Computed values

Q: What does GGA-PBEsol give for rock-salt PbTe (Fm-3m)?
A: The unit cell volume is 266.6 Å³ and the number of formula units Z is 4.

Q: What does GGA-PBEsol give for WTaHf2Si2 (Pmn21)?
A: The volume of the unit cell (12 atoms) is 200.2 Å³ and the volume per atom is 16.68 Å³.

Task: estimate the r²SCAN result for CoBaO2 (I-42d).
Answer: cell volume V (16 atoms) 244.5 Å³

Task: estimate the PET-OMAD-S (machine-learned potential) result for Ru2P (Pnma).
Answer: cell volume (12 atoms) 154.3 Å³

Q: What does rMS-RPBEl give for AuTi2 (I4/mmm)?
A: The volume of the unit cell (Z = 2) is 102.2 Å³.

Task: estimate the PET-OMAD-S (machine-learned potential) result for AlAs (C2/m).
Answer: conventional cell volume 190.4 Å³, number of atoms in the cell 8 and volume per atom 23.80 Å³

Q: What does r²SCAN give for BaSr2MgSi2O8 (P-3m1)?
A: The unit cell volume is 183.5 Å³ and the number of formula units Z is 1.

Q: What does r²SCAN give for Bi2Sc3N2 (R-3m)?
A: The unit cell volume (hexagonal axes) is 397.7 Å³, the number of atoms in the cell is 21 and the volume per atom is 18.94 Å³.

Q: What does HSE give for hexagonal VB2?
A: The cell volume is 22.85 Å³ and the number of atoms in the cell is 3.

Q: What does BEEF-vdW give for Al2MgO4 spinel?
A: The unit cell volume is 546.1 Å³, the number of atoms in the cell is 56 and the volume per atom is 9.751 Å³.

Task: estimate the GGA-PBEsol result for Bi2Sn3Se6 (P-31m).
Answer: volume of the unit cell 314.2 Å³ and number of atoms in the cell 11

Task: estimate the r²SCAN result for TlCdHgNbZr4B8 (P31m).
Answer: unit-cell volume 635.0 Å³ and number of formula units Z 3

Q: What does PET-OMAD-S (machine-learned potential) give for GaAlNP (P3m1)?
A: The cell volume V (Z = 1) is 61.80 Å³ and the volume per atom is 15.45 Å³.

Task: estimate the BLYP result for TiSnPb2O6 (P4/mmm).
Answer: unit-cell volume 139.8 Å³ and number of atoms in the cell 10

Q: What does Stillinger-Weber (force field) give for Zn5SSe2Te2 (R3m)?
A: The unit cell volume (hexagonal axes) is 737.4 Å³ and the number of formula units Z is 3.

Q: What does PET-OMat-S (machine-learned potential) give for CuMnNiGeO6 (R3) (remark: not the ground state)?
A: The cell volume (hexagonal axes) is 300.7 Å³ and the number of formula units Z is 3.

Task: estimate the GGA-PBEsol result for SmNaSe2 (R-3m).
Answer: unit cell volume (hexagonal axes, 12 atoms) 312.6 Å³ and volume per atom 26.05 Å³

Task: estimate the optPBE-vdW result for RhLaGe (P-6m2).
Answer: conventional cell volume 67.93 Å³, number of formula units Z 1 and volume per atom 22.64 Å³

Task: estimate the PET-MAD-S 1.6+D3(BJ) (machine-learned potential) result for AgH4GaO4 (P2/m).
Answer: unit-cell volume (10 atoms) 90.19 Å³

Task: estimate the r²SCAN result for Zn3BeS4 (Amm2).
Answer: volume of the conventional unit cell (16 atoms) 291.9 Å³

Q: What does r²SCAN give for Sc2Ga4AlInO12 (C2)?
A: The unit cell volume is 458.2 Å³, the number of formula units Z is 2 and the volume per atom is 11.46 Å³.

Q: What does r²SCAN give for PbTi4P6O24 (R-3)?
A: The volume of the conventional unit cell (hexagonal axes, 105 atoms) is 1370 Å³.

Q: What does r²SCAN give for Zr4Ru7Si6 (Im-3m)?
A: The cell volume is 517.1 Å³, the number of atoms in the cell is 34 and the volume per atom is 15.21 Å³.

Task: estimate the r²SCAN result for ThSi2 (Fm-3m).
Answer: cell volume V (Z = 4) 316.4 Å³ and volume per atom 26.37 Å³